Simulation summary

Within DFT-r2SCAN, LiScZr2N4 (space group R-3m) is found to have a volume of the conventional unit cell (hexagonal axes) of 281.8 Å³ and a number of atoms in the cell of 24. ZnCdSe2 (space group P-4m2) was studied in vdW-DF-C09, where its volume of the conventional unit cell (8 atoms) equals 205.7 Å³ and its volume per atom equals 25.71 Å³. LaPt2Zn (space group P63/mmc) was studied in DFT-PBEsol, where its volume of the conventional unit cell (24 atoms) equals 441.6 Å³ and its volume per atom equals 18.40 Å³. Sr3AsN (space group Pnma) was studied in r²SCAN+rVV10, where its volume of the conventional unit cell (Z = 4) equals 520.6 Å³. Within PBE+D3, wurtzite AlN (space group P6_3mc) is found to have a volume of the conventional unit cell (4 atoms) of 42.18 Å³. Within r²SCAN+rVV10, Co7O12 (space group R3) is found to have a volume of the conventional unit cell (hexagonal axes, 57 atoms) of 491.3 Å³. karrooite (MgTi2O5) (space group Cmcm) was studied in SevenNet-l3i5 (machine-learned potential), where its volume of the conventional unit cell (32 atoms) equals 374.0 Å³. Fe5Co3Pd2 (space group P4/mmm) was studied in DFT-r2SCAN, where its volume of the conventional unit cell equals 123.9 Å³ and its number of atoms in the cell equals 10. RbTi2As2 (space group I4/mmm) was studied in DFT-r2SCAN, where its volume of the conventional unit cell (10 atoms) equals 263.5 Å³ and its volume per atom equals 26.35 Å³. CdAl2Te4 (space group I222) was studied in r²SCAN+rVV10, where its volume of the conventional unit cell (14 atoms) equals 462.8 Å³ and its volume per atom equals 33.06 Å³. Within r²SCAN+U+rVV10, (NH4)2Co(H2P2O7)2·2H2O (space group P-1) is found to have a volume of the conventional unit cell of 355.3 Å³, a number of atoms in the cell of 39 and a volume per atom of 9.110 Å³. Cr4Co2IrPt (space group Pmmn) was studied in DFT (LDA), where its volume of the conventional unit cell equals 365.8 Å³ and its number of atoms in the cell equals 32. C15 Laves phase CeIr2 was studied in DFT-r2SCAN, where its volume of the conventional unit cell (24 atoms) equals 436.3 Å³ and its volume per atom equals 18.18 Å³. CeNi5 (space group P6/mmm) was studied in DFT-r2SCAN, where its volume of the conventional unit cell (6 atoms) equals 80.34 Å³ and its volume per atom equals 13.39 Å³. Within MACE-MPA-0 (machine-learned potential), MgNi2Si2 (space group I4/mmm) is found to have a volume of the conventional unit cell of 142.8 Å³ and a number of formula units Z of 2. Within DFT-r2SCAN, CdIn4As4Se (space group R3m) is found to have a volume of the conventional unit cell (hexagonal axes) of 857.7 Å³ and a number of formula units Z of 3. RbTl3Ta2S2Br10 (space group Pmm2) was studied in DFT-PBEsol, where its volume of the conventional unit cell equals 533.5 Å³, its number of atoms in the cell equals 18 and its volume per atom equals 29.64 Å³. Within DFT-PBEsol, Au2InSb (space group Pm) is found to have a volume of the conventional unit cell of 85.51 Å³ and a number of atoms in the cell of 4. GaAlSb2 (space group R3m) was studied in PET-OMat-S (machine-learned potential), where its volume of the conventional unit cell (hexagonal axes) equals 361.6 Å³, its number of atoms in the cell equals 12 and its volume per atom equals 30.13 Å³. Within DFT-PBEsol, AgAu2Sn (space group F-43m) is found to have a volume of the conventional unit cell (Z = 4) of 296.8 Å³. MnCo (space group Pm-3m) was studied in DFT-r2SCAN, where its volume of the conventional unit cell (Z = 1) equals 22.94 Å³. Within PBE+D3(BJ), AlBP2 (space group P-6m2) is found to have a volume of the conventional unit cell of 91.84 Å³ and a number of atoms in the cell of 4. InAlAsP (space group Cm) was studied in DFT-r2SCAN, where its volume of the conventional unit cell equals 580.2 Å³ and its number of atoms in the cell equals 24. Within PET-OMat-S (machine-learned potential), Ca2HfZrSb4 (space group P2/m) is found to have a volume of the conventional unit cell of 225.9 Å³ and a number of formula units Z of 1. Within SevenNet-l3i5 (machine-learned potential), CaBPO5 (space group P3_121) is found to have a volume of the conventional unit cell (Z = 3) of 264.1 Å³ and a volume per atom of 11.00 Å³. Within PET-OMat-S (machine-learned potential), BaNa2Mg (space group Fm-3m) is found to have a volume of the conventional unit cell of 603.5 Å³ and a number of atoms in the cell of 16. CoCu (space group R-3m) was studied in DFT-PBEsol, where its volume of the conventional unit cell (hexagonal axes) equals 65.16 Å³ and its number of formula units Z equals 3. CaFe2O4 (space group Cmcm) was studied in rigid-ion Morse (force field), where its volume of the conventional unit cell (28 atoms) equals 288.7 Å³. Within r²SCAN+U, Zn2VO4 (space group P4_122) is found to have a volume of the conventional unit cell of 295.4 Å³ and a number of atoms in the cell of 28. Fe6GaAl (space group P4/mmm) was studied in AM05, where its volume of the conventional unit cell equals 93.10 Å³ and its number of atoms in the cell equals 8. half-Heusler ScPdSb was studied in PET-OMat-S (machine-learned potential), where its volume of the conventional unit cell equals 259.6 Å³, its number of atoms in the cell equals 12 and its volume per atom equals 21.64 Å³. Within PET-OMat-S+D3(BJ) (machine-learned potential), ZrSSe (space group C2/m) is found to have a volume of the conventional unit cell (Z = 4) of 278.8 Å³.